DFT (PBE) predicts that α-PbO2-type SnO2 (Pbcn) has a conventional cell volume (Z = 4) of 148.5 Å³. DFT (PBE) predicts that B27 iron monoboride has a conventional cell volume of 63.64 Å³ and a number of atoms in the cell of 8. optB86b-vdW predicts that Al3Hf2W (R-3m, rhombohedral) has a conventional cell volume (hexagonal axes) of 313.0 Å³, a number of atoms in the cell of 18 and a volume per atom of 17.39 Å³. MACE-MPA-0 (machine-learned potential) predicts that CdPd5 (P4/mmm, tetragonal) has a conventional cell volume (Z = 1) of 96.75 Å³. r2SCAN+rVV10 gives Mn2NaTe4 (R-3m, rhombohedral) a conventional cell volume (hexagonal axes, Z = 3) of 549.8 Å³. r2SCAN meta-GGA predicts that LaSr4Zn (P4/mmm, tetragonal) has a conventional cell volume (6 atoms) of 259.5 Å³ and a volume per atom of 43.25 Å³. rev-vdW-DF2 predicts that NbWTe4 (Cm) has a conventional cell volume of 310.9 Å³, a number of atoms in the cell of 12 and a volume per atom of 25.91 Å³. BEEF-vdW predicts that BaCaOTe (P63mc, hexagonal) has a conventional cell volume of 256.5 Å³, a number of formula units Z of 2 and a volume per atom of 32.06 Å³. r2SCAN meta-GGA gives Ca2Zr3O8 (C2/m) a conventional cell volume (26 atoms) of 372.1 Å³. r2SCAN meta-GGA predicts that HfMoN2 (P-6m2, hexagonal) has a conventional cell volume (Z = 1) of 43.61 Å³. PET-OMat-S (machine-learned potential) predicts that Ga5P2As3 (I-4m2) has a conventional cell volume of 451.8 Å³, a number of atoms in the cell of 20 and a volume per atom of 22.59 Å³. r2SCAN+rVV10 gives MgAl10N2O19 (C2/m) a conventional cell volume of 620.8 Å³, a number of formula units Z of 2 and a volume per atom of 9.700 Å³.